* Cd3Al on amorphous ZrO2: r2SCAN (remark: a learned potential made the glass) Φ$_{m}$ of the separated electrode 4.019 eV, unrelaxed W$_{sep}$ 1.152 J/m^2
* LaPdSn (space group P$\bar{6}$2m, No. 189): vdW-DF-cx formation energy -0.9 eV/atom
* SrAuZn (space group Imma): r2SCAN EPC constant λ 0.951, conduction-electron mean free path at 300 K 3.178 nm
* ScTa2Al4 (space group I4/mmm): PBEsol (remark: without LO-TO splitting) highest phonon wavenumber at q = 0 (without LO–TO splitting) 414 cm-1
* LaSc5Al4 (space group P4/mmm): r2SCAN formation energy -0.4 eV/atom
* gadolinium oxycarbonate (space group Pnma, No. 62): r²SCAN+U ΔSCF, scaled to measurement estimated lowest 4f→5d absorption energy of Ce³⁺ 3.14 eV
* Pu$_{2}$TiF$_{8}$ (space group C2/m, No. 12): r²SCAN+U atomic volume 15 Å³/atom
* CrNbF$_{6}$ (space group P$\bar{1}$, No. 2): r²SCAN+U largest sphere-integrated spin magnetisation 3.12 μ_B
* monoclinic ScAl$_{3}$N$_{4}$(010) [wurtzite (11-20)]/monoclinic BiO$_{2}$(100) interface: r²SCAN+rVV10 with HSE06 band edges valence band offset (ScAl$_{3}$N$_{4}$ relative to BiO$_{2}$) 0.40 eV, conduction band offset (ScAl$_{3}$N$_{4}$ relative to BiO$_{2}$) 3.13 eV
* Eu$_{3}$Mn$_{2}$AmO$_{8}$ (space group Amm2, No. 38): r²SCAN+U atomic volume 13 Å³/atom
* Ti$_{2}$PtNi$_{2}$ (space group P4/mbm, No. 127): PBEsol density of states within about 0.2 eV of the Fermi energy 0.609 states/eV per atom, isotropic shear modulus μ (Hill approximation) 89.55 GPa, Hill-averaged Young's modulus 234.5 GPa, second-order elastic constant C$_{11}$ 341.0 GPa, second-order elastic constant C$_{12}$ 154.2 GPa, second-order elastic constant C$_{13}$ 149.6 GPa
* Y$_{6}$MoO$_{12}$ (space group R$\bar{3}$, No. 148), $\mathrm{Mo_{i}}$ center: r²SCAN with HSE06 band edges (remark: further charges may be stable) transition level (6+/5+) above E$_{v}$ 1.77 eV, transition level (6+/5+) below E$_{c}$ 1.87 eV, transition level (5+/4+) above E$_{v}$ 2.31 eV, transition level (5+/4+) below E$_{c}$ 1.33 eV, transition level (4+/3+) above E$_{v}$ 2.50 eV, transition level (4+/3+) below E$_{c}$ 1.15 eV
* LaY$_{3}$Rh$_{3}$PtSbTe$_{3}$ (space group R3m, No. 160): AMSET without the carriers' screening of phonons (r²SCAN's bands fitted to HSE06's, with spin-orbit coupling) hole mobility at 600 K (AMSET) 265 cm² V⁻¹ s⁻¹, peak thermoelectric power factor (PF) for holes calculated with AMSET at 600 K 32.3 μW/(cm K²), AMSET-predicted Seebeck coefficient α at n$_{h}$ = 10¹⁹ cm⁻³ and T = 600 K 278 μV/K, maximum p-type thermoelectric figure of merit at 600 K (assumed κ$_{L}$) 1.11, μ$_{h}$ (AMSET, 600 K, second-best axis) 265 cm² V⁻¹ s⁻¹, hole POP scattering rate at 600 K (undoped crystal) 23.5 per ps
* TaV$_{2}$SnS$_{8}$ (space group P2/m, No. 10): r2SCAN density of states within about 0.4 eV of the Fermi energy 0.368 states/eV per atom, spin polarisation in the vicinity of the Fermi level 81.63 %, maximum local spin moment 1.623 μ_B
* Fe2Co3Ge (space group P-3m1), (0001) surface, ending in Ge over Co: r2SCAN vacuum work function 5.0 eV
* Y$_{5}$Si$_{2}$Te (space group I4/mcm, No. 140): r2SCAN net spin magnetisation including spin-orbit coupling 2.95 μB per formula unit
* CaO$_{3}$ (space group Aea2, No. 41): r²SCAN+D3(BJ)-ATM average electronic part of the relative permittivity 3.021, direction-averaged n(0) 1.738
* (001)-oriented YAg$_{3}$P$_{2}$S$_{8}$ surface (space group C2/c, No. 15), P-terminated, with 2 S and S beneath, from the bulk band edges: r2SCAN surface electron affinity (EA) 3.3 eV
* TiGaB (space group P$\bar{6}$m2, No. 187): HISS density of states within about 0.4 eV of the Fermi energy 0.143 states/eV per atom
* LaZnPO (space group P4/nmm): r2SCAN formation energy -2.1 eV/atom
* NiCu$_{2}$Zn (space group P4/mmm, No. 123): r2SCAN bare intraband plasma frequency ħω_p 5.95 eV, minimum principal-axis bare plasma energy ħω_p,min 4.48 eV, lowest volume plasmon energy E$_{p}$ 10.77 eV, plasmonic quality factor −ε$_{1}$/ε$_{2}$ at 633 nm 0.20, solar absorptance at zero transmittance 33 %, light transmittance τ$_{v}$ of a 10 nm layer 19 %
* (0001)-oriented CsNdO$_{2}$ surface (space group P6$_{3}$/mmc, No. 194), terminated by half a plane of Cs, with O beneath, from the bulk band edges: HSE06 (remark: 4f levels left out) surface IP 2.8 eV
* DyNiC2 (space group Amm2): r2SCAN stiffness coefficient c$_{44}$ 142 GPa, stiffness coefficient c$_{55}$ 97.1 GPa, stiffness coefficient c$_{66}$ 88.3 GPa
* Tl$_{3}$Er$_{2}$TmS$_{6}$ (space group C2/m, No. 12): r²SCAN+rVV10 mean Tl Bader volume 28.9 Å³, mean Er Bader volume 14.8 Å³, mean Tm Bader volume 14.4 Å³, mean S Bader volume 28.4 Å³
* Fe$_{4}$Pt (space group R$\bar{3}$m, No. 166), double counting: fixed, bands: pbesol, kelvin: 600: PBEsol+DMFT at 600 K with a fixed double counting, paramagnetic paramagnetic DMFT band gap 0.0 eV, maximum single-axis long-lived local moment of the paramagnetic phase from DMFT 2.37 μ_B, largest unscreened (instantaneous) local moment along one axis within DMFT 2.66 μ_B
* MnC6N2H4Br2 (space group P2_1): r²SCAN+rVV10 shear elastic modulus 6.4 GPa, Young's modulus (Y) 16.6 GPa, Poisson ratio 0.31, density ρ 2.42 g/cm³, bulk modulus under hydrostatic loading 11.4 GPa, universal elastic anisotropy (A$_{U}$) 6.5
* lanthanum beryllate (space group C2/c, No. 15), calculated at 600 K: r2SCAN median phonon mean free path for heat conduction 0.89 nm, median heat-carrier speed 2.2 km s⁻¹, median phonon lifetime (heat-carrying modes) 0.49 ps
* Ca2Zn5Ga (space group Cmcm): r2SCAN interband part of Im ε(ω) at a photon energy of 3 eV 8.1, interband part of Im ε(ω) at a photon energy of 5 eV 4.7
* (101)-oriented Fe$_{3}$Co$_{2}$ surface (space group P4/mmm, No. 123), film thickness 11.0 Å: PBEsol vacuum work function 4.3 eV
* (10$\bar{1}$1)-oriented Tl$_{2}$UO$_{6}$ surface (space group P321, No. 150): r2SCAN E$_{surf}$ 0.7 J/m^2
* NaCaCeBr$_{6}$ (space group P$\bar{3}$1c, No. 163): r²SCAN+U theoretical bandgap energy 2.1 eV
* In7GaSe8 (space group P63mc), (0001) surface: r2SCAN E$_{surf}$ 0.0 J/m^2